Simulation summary

Task: estimate the r2SCAN result for Tc₅Ca₄O₂₀ (space group I4₁/a) (remark: the magnetic order is undecided).
Answer: largest atomic moment 0.41 μB, magnetisation 0.03 T and lead of parallel spins over the best other order -1 meV per magnetic atom

Q: What does PBEsol give for tetragonal SrC2 (space group I4/mmm) (+1.2% biaxial strain in the (110) plane)?
A: The energy relative to the unstrained cell is 1.707 meV/atom and the mean in-plane stress, positive in tension is 1.762 GPa.